First-principles data

ThIr2BeSi [P4/nmm] by r2SCAN → conventional cell volume 164.5 Å³, number of atoms in the cell 10
AlNi2Si2 [P-3m1, #164] by PBEsol → conventional cell volume 62.53 Å³, number of formula units Z 1
Ni15Co2Sc2 [R-3m, #166] by r2SCAN → conventional cell volume (hexagonal axes) 673.7 Å³, number of atoms in the cell 57, volume per atom 11.82 Å³
CuK2RbF8 [P2/m, #10] by r2SCAN → conventional cell volume (12 atoms) 190.1 Å³, volume per atom 15.84 Å³
Al2BiYO6 [R3, #146] by r2SCAN → conventional cell volume (hexagonal axes, 30 atoms) 316.2 Å³
Li2SiSO6 [R3] by HSE06 → conventional cell volume (hexagonal axes, Z = 3) 250.1 Å³, volume per atom 8.338 Å³
hcp rhenium by r2SCAN → conventional cell volume (2 atoms) 29.41 Å³
SrGeOSe2 [P212121, #19] by r2SCAN+rVV10 → conventional cell volume 481.1 Å³, number of formula units Z 4
Si4GeC2Sn [Cm] by PBEsol → conventional cell volume (32 atoms) 526.0 Å³
InSiCN [P3m1] by PET-OMAD-S (machine-learned potential) → conventional cell volume (4 atoms) 50.33 Å³
cadmium telluromolybdate [P-421m, #113] by B3LYP → conventional cell volume 274.0 Å³, number of formula units Z 2
InSi2 [R-3m, #166] by LDA → conventional cell volume (hexagonal axes, 9 atoms) 182.4 Å³
germanium diselenide [I41/amd, #141] by HISS → conventional cell volume (Z = 4) 254.1 Å³
L11 CuPt by PET-OMat-S (machine-learned potential) → conventional cell volume (hexagonal axes) 83.52 Å³, number of atoms in the cell 6
Hg2SSe [P3m1] by PET-OMAD-S (machine-learned potential) → conventional cell volume (4 atoms) 108.1 Å³
CoLaBa2O6 [Fm-3m, #225] by PET-OMat-S (machine-learned potential) → conventional cell volume (Z = 4) 601.0 Å³
Si2As2O7 [P3, #143] by r2SCAN → conventional cell volume (11 atoms) 175.4 Å³
ScNaO2 [I41/amd, #141] by r2SCAN → conventional cell volume 181.0 Å³, number of atoms in the cell 16
Ti5Fe7O18 [P1, #1] by r2SCAN+U → conventional cell volume (Z = 1) 315.9 Å³, volume per atom 10.53 Å³
CuRb5Se3 [P-62m, #189] by r2SCAN → conventional cell volume 359.9 Å³, number of atoms in the cell 9, volume per atom 39.99 Å³
WV [Fd-3m, #227] by LDA → conventional cell volume 223.8 Å³, number of formula units Z 8
Ti2LaLiO6 [R3, #146] by r2SCAN → conventional cell volume (hexagonal axes) 341.7 Å³, number of atoms in the cell 30
AuSrP [P63/mmc, #194] by PBEsol → conventional cell volume (6 atoms) 134.7 Å³
Cr2KO4 [P2/m, #10] by r2SCAN → conventional cell volume (7 atoms) 91.91 Å³, volume per atom 13.13 Å³